Simulation summary

ZrTiN (space group Pmn2$_{1}$)
functional: MACE-MPA-0 (machine-learned potential)
unit cell volume (6 atoms): 85.66 Å³
volume per atom: 14.28 Å³

platinum monoboride (space group I4$_{1}$/amd)
functional: optB88-vdW
unit cell volume: 180.1 Å³
number of formula units Z: 8
volume per atom: 11.26 Å³